DFT results

According to r²SCAN, W2NbRu2Cu (P4mm) has a density of states within about 0.2 eV of the Fermi level of 0.929 states/eV per atom, a Drude plasma energy (mean over directions) of 6.379 eV, a Drude plasma energy (in the basal plane) of 7.158 eV, a resistivity times mean free path, ρλ (mean over directions) of 6.561 10⁻¹⁶ Ω m² and a resistivity times mean free path, ρλ (in the basal plane) of 5.059 10⁻¹⁶ Ω m². At the r2SCAN+rVV10 level, C₇H₁₇Cl₂F₃N₂O₄Pt (P-1) shows a nearest neighbours (H–O) of 0.99 Å, a nearest neighbours (N–H) of 1.03 Å, a nearest neighbours (H–C) of 1.09 Å, a nearest neighbours (C–O) of 1.23 Å, a nearest neighbours (C–F) of 1.34 Å and a nearest neighbours (N–C) of 1.48 Å. At the r²SCAN level, La2Rh4ZnSb3 (P-4m2) shows a mean Bader basin volume (La) of 22.1 Å³, a mean Bader basin volume (Rh) of 21.1 Å³, a mean Bader basin volume (Zn) of 14.5 Å³ and a mean Bader basin volume (Sb) of 22.1 Å³. At the r2SCAN+rVV10 level, Br₆K₃Na₂Rb (C2/m) shows a calculated least direct gap of 4.85 eV. At the r2SCAN+rVV10 level, Ba₂LaSe₅Zn (Cmc2₁) shows an energy above hull of 102 meV/atom, a cohesive energy of 4.49 eV/atom and a density of 5.42 g/cm³. At the r2SCAN+rVV10 level, As₃Ga₃Ir₄Se₆ (R-3) shows a formation energy of -0.5 eV/atom. At the r2SCAN with HSE06 band edges level, Al on Ge's site in TiGe2O6 (C2/c) shows a zero phonon line (electron capture at charge 0) of 3.50 eV, a relaxation energy (electron capture at charge 0) of 1.42 eV, a mean phonon energy (electron capture at charge 0) of 58 meV, a lower bound on the Huang Rhys factor (electron capture at charge 0) of 24.4, a classical barrier to nonradiative capture (electron capture at charge 0) of 0.77 eV and an emission peak if radiative (electron capture at charge 0) of 2.09 eV. According to r²SCAN, the Cd₇Hg₈O₁₆Pt(120) surface (C2/m) has a work function of 4.6 eV. At the r²SCAN level, Ir₅Sb₅Ta₄ (I-4) (at 600 K) shows a cubic forces at classical thermal displacements percent of harmonic of 17, a four phonon percent of heat carrying phonons scattering of 5 and a tunnelling percent of conductivity of 3. According to HSE06, on the structure from r2SCAN+U, CaO₃V (Pnma) has an electronic permittivity of 3.48. According to r2SCAN+rVV10, HgSb₂Se₄ (C2/m) has an energy above hull of 1 meV/atom, a cohesive energy of 2.73 eV/atom, a density of 6.47 g/cm³ and a formation energy with spin-orbit coupling of -0.273 eV/atom. At the BEEF-vdW level, ScNb2Si (P4/mmm) (on the lattice of ScNb2Al) shows a lowest optical phonon at the zone centre (negative if imaginary) of 126.0 cm⁻¹. At the LDA level, Ge₃SiTa₄Zr₄ (Amm2) shows a density of states within about 0.4 eV of the Fermi level of 0.527 states/eV per atom. According to r²SCAN, AlSn₃Ti₁₂ (Pmmm) has a volume of 18 Å³/atom. At the r²SCAN level, BaCuF5 (Imma) shows a formation energy of -2.8 eV/atom. According to r²SCAN, AlLa₄OSn (Cmcm) has a states at the Fermi level per eV per atom of its element (La 5d) of 0.91, a states at the Fermi level per eV per atom of its element (La 4f) of 0.10, a states at the Fermi level per eV per atom of its element (Al 3p) of 0.50, a states at the Fermi level per eV per atom of its element (Sn 5s) of 0.008, a states at the Fermi level per eV per atom of its element (Sn 5p) of 0.17 and a states at the Fermi level per eV per atom of its element (O 2p) of 0.039. According to SevenNet-l3i5 (machine-learned potential), MnPt₉Zr₂ (P4/mmm) has an elastic constant C44 of 73.94 GPa, a Poisson's ratio (Hill average) of 0.360, a longitudinal speed of sound in a polycrystal of 4.207 km/s, a transverse speed of sound in a polycrystal of 1.970 km/s and an elastic Debye temperature of 260.2 K. According to r²SCAN, Cu₄InLa (F-43m) has a lowest optical phonon at the zone centre (negative if imaginary) of 101.1 cm⁻¹. At the r²SCAN level, Nd2Fe9Al8 (R-3m) (remark: 4f moments left out; the magnetic order is undecided) shows a magnetic moment of 1.0 μB/atom. At the PBE0 level, AsISe (P2₁/c) (remark: it relaxed far from the starting structure) shows a formation energy of -0.2 eV/atom. At the r2SCAN+rVV10 level, CuGaI3Br (P1) (at 300 K) shows a lattice thermal conductivity (a) of 0.70 W/(m K), a lattice thermal conductivity (b) of 0.62 W/(m K) and a lattice thermal conductivity (c) of 0.99 W/(m K). At the r2SCAN+rVV10 level, AgBa₂Ga (R3m) shows a shear modulus of 6.1 GPa, a Young's modulus of 16.0 GPa, a Poisson ratio of 0.32, a density of 4.72 g/cm³, a hydrostatic bulk modulus of 11.6 GPa and a universal anisotropy index of 5.4. At the r2SCAN+U+rVV10 shifted to the HSE06 gap level, K3Na3CrBr8 (C2/m) shows a refractive index at long wavelengths of 1.64, an electronic permittivity of 2.69, a refractive index at 589 nm of 1.67, a birefringence at long wavelengths of 0.023, a birefringence at 589 nm of 0.024 and a Abbe number of 34. According to r²SCAN, HfTi2Ir (Immm) has an elastic constant (C44) of 78.9 GPa, an elastic constant (C55) of 72.9 GPa and an elastic constant (C66) of 90.9 GPa. At the GGA-PBEsol level, the (100) surface of HfTi2Si2 (P4/mbm) (6.9 Å film) shows a work function of 4.0 eV. At the r²SCAN level, Ag₂Au₅La₅ (C2/m) shows a plasma frequency of 2.95 eV, a rms Fermi velocity of 3.72 ×10⁵ m/s, a resistivity times mean free path of 22.6 ×10⁻¹⁶ Ω m², a lowest plasma frequency of 2.23 eV, a highest plasma frequency of 3.74 eV and a resistivity times mean free path along best axis of 14.9 ×10⁻¹⁶ Ω m². At the r²SCAN level, Ca on Hf's site next to N on O's site in monoclinic HfO2 (P21/c) (remark: the host may rearrange around N_O(+3)) shows a binding energy (positive if they attract) (Ca_Hf(-2) + N_O(+3) → Ca_Hf–N_O(+1)) of 2.34 eV. According to r2SCAN+rVV10, GdMgRbSe₃ (Cmcm) has a mean field temperature of 10 K, a Curie Weiss temperature of -10 K, a magnon bandwidth of 0.75 meV and a fastest magnon speed of 0.43 km/s. At the GGA-PBEsol level, IrNi₄ (Immm) shows a density of states within about 0.2 eV of the Fermi level of 1.730 states/eV per atom, a spin polarisation near the Fermi level of -20.52 % and a largest spin moment on one atom of 0.512 μB. According to r²SCAN, Ga₂GeO₅ (Cmcm) (at 300 K) has a lattice thermal conductivity within one 100 nm grain (a) of 3.2 W/(m K), a lattice thermal conductivity within one 100 nm grain (b) of 2.7 W/(m K) and a lattice thermal conductivity within one 100 nm grain (c) of 3.9 W/(m K). At the r²SCAN level, Ga₂SbZr₅ (I4/mcm) shows a reflectance (450 nm) of 42 %, a reflectance (550 nm) of 43 %, a reflectance (633 nm) of 45 % and a reflectance (650 nm) of 46 %. At the r²SCAN level, CrPt12Al3 (P4/mmm) shows a states at the Fermi level of 0.89 per eV per atom.